First-principles data

With B3LYP, we obtain for AuRbO (I4/mmm, No. 139) a unit cell volume (24 atoms) of 620.9 Å³ and a volume per atom of 25.87 Å³.

With GGA-PBEsol, we obtain for Ir3Co (Pm-3m, No. 221) a unit cell volume (Z = 1) of 52.68 Å³.

Calculations on NiZr (I4/mmm) with r²SCAN yield a unit cell volume of 520.0 Å³ and a number of atoms in the cell of 32.

With RPBE, we obtain for BiAuLi2 (Fm-3m, No. 225) a unit cell volume of 308.4 Å³ and a number of atoms in the cell of 16.

With rigid-ion Morse (force field), we obtain for cubic tin dioxide (Pa-3, No. 205) a unit cell volume of 133.3 Å³, a number of formula units Z of 4 and a volume per atom of 11.11 Å³.

Calculations on PrCo2In (Pmma) with r²SCAN yield a unit cell volume (Z = 2) of 157.4 Å³.

With r²SCAN, we obtain for AlIn4P3As2 (R3m, No. 160) a unit cell volume (hexagonal axes) of 770.7 Å³, a number of formula units Z of 3 and a volume per atom of 25.69 Å³.

Calculations on AlCo8B15O32 (P1, No. 1) with r2SCAN+U yield a unit cell volume (Z = 1) of 450.8 Å³ and a volume per atom of 8.050 Å³.

Calculations on PtNi3Ce2Si4 (P-4m2, No. 115) with r²SCAN yield a unit cell volume (10 atoms) of 157.6 Å³.

Calculations on Cu2CsCl3 (Cmcm, No. 63) with r²SCAN yield a unit cell volume of 634.8 Å³, a number of formula units Z of 4 and a volume per atom of 26.45 Å³.

Calculations on gadolinium aluminate (GdAlO3) (R-3c, No. 167) with rigid-ion Morse (force field) yield a unit cell volume (hexagonal axes, 30 atoms) of 322.2 Å³.

With MACE-MPA-0 (machine-learned potential), we obtain for SnZnMn6C2 (P4/mmm, No. 123) a unit cell volume of 119.7 Å³ and a number of atoms in the cell of 10.

Calculations on Al7Ag2YCa2 (R-3m, No. 166) with r²SCAN yield a unit cell volume (hexagonal axes, 36 atoms) of 714.6 Å³ and a volume per atom of 19.85 Å³.

With SevenNet-0 (machine-learned potential), we obtain for Al3BiO6 (R3, No. 146) a unit cell volume (hexagonal axes) of 305.1 Å³ and a number of formula units Z of 3.

With vdW-DF-cx, we obtain for Sb2O5 (C2/c) a unit cell volume (28 atoms) of 327.3 Å³.

With PBE0-1/3, we obtain for CsYCdCl6 (P312) a unit cell volume (Z = 1) of 321.5 Å³.

With r²SCAN, we obtain for Zn2Au8Sc (C2/m, No. 12) a unit cell volume of 374.7 Å³ and a number of atoms in the cell of 22.

With MACE-MPA-0 (machine-learned potential), we obtain for CaYPd5AsP (P4mm) a unit cell volume (Z = 1) of 158.0 Å³ and a volume per atom of 17.56 Å³.

With r2SCANh, we obtain for CdMg2Se3 (Cc, No. 9) a unit cell volume (Z = 4) of 647.3 Å³.

Calculations on GaScMgO4 (R3m, No. 160) with DFT-LDA yield a unit cell volume (hexagonal axes, Z = 3) of 231.5 Å³.

Calculations on MnMgO2 (Fd-3m, No. 227) with r2SCAN+U yield a unit cell volume of 649.6 Å³ and a number of formula units Z of 16.

With r²SCAN, we obtain for ZnAl2Se4 (I-4) a unit cell volume (Z = 2) of 338.7 Å³.

Calculations on Cs2MgGeTe4 (I-42m) with r2SCAN+rVV10 yield a unit cell volume of 601.4 Å³ and a number of formula units Z of 2.

With r²SCAN, we obtain for magnesium gallate (MgGa2O4) (R3m, No. 160) a unit cell volume (hexagonal axes) of 430.1 Å³ and a number of formula units Z of 6.